Calculated properties

Calculations on BaNi3P8 (No. 63) with r2SCAN meta-GGA yield a highest Γ-point phonon frequency without LO–TO splitting of 553 cm-1, a lowest optical phonon frequency of 49 cm-1 and a frequency ω for in-phase motion of barium and its periodic copies of 61 cm-1.

With r²SCAN+rVV10, we obtain for NbMo2Se4Te2 (P3m1) a mean atomic volume of 23.5 Å³ per atom.

With r2SCAN meta-GGA, we obtain for Ir2S3 (No. 60) a theoretical smallest direct gap of 1.08 eV.

Calculations on Sc8Ga2Bi (No. 12) with r2SCAN meta-GGA (remark: metallic, and in good metals electrons carry most of the heat) yield a Pugh's ratio B/G of 2.16, a longitudinal speed of sound of 4.73 km/s, a transverse sound velocity of 2.53 km/s, a mean acoustic wave velocity of 2.82 km/s, a θ_Debye of 299 K and a lower limit of lattice thermal conductivity of 0.69 W/m·K.

With r²SCAN with spin–orbit coupling, we obtain for electrons in Ni3Ga7 (Im-3m) (remark: The undoped crystal's own electrons and holes change the coefficient by 10 μV/K or more up to 10²¹ per cm³ at 300 K, up to 10²¹ at 600 K and up to 10²¹ at 900 K, and the second set's often at heavier doping and lower temperature too. Those values hang on the overlap, and on giving electrons and holes the same relaxation time. HSE06 gives these bands no gap) a Seebeck coefficient S at T = 600 K and doping concentration 1e+18 cm⁻³ of -7 μV K⁻¹, a Seebeck coefficient S at T = 600 K and doping concentration 1e+19 cm⁻³ of -7 μV K⁻¹, a Seebeck coefficient S at T = 600 K and doping concentration 1e+20 cm⁻³ of -7 μV K⁻¹ and a Seebeck coefficient S at T = 600 K and doping concentration 1e+21 cm⁻³ of -5 μV K⁻¹.

With r2SCAN meta-GGA, we obtain for VFeIrGa (F-43m) a gallium 4s occupation number per atom of 1.2, a centroid of the occupied Ga 4s PDOS (E_F = 0) of -8.16 eV, a gallium 4p occupation number per atom of 2.7 and a centroid of the occupied Ga 4p PDOS (E_F = 0) of -4.27 eV.

Calculations on TiOBrF (No. 63) with r²SCAN+rVV10 yield a mean atomic volume of 18.0 Å³ per atom.

With r2SCAN meta-GGA, we obtain for SrCu2GeSe4 (No. 40) a largest component of the Pockels tensor of 2.88 pm/V, a max. electro-optic FOM (n³r) of 76.8 pm/V and a maximum n³r/ε with ε along the applied field of 6.13 pm/V.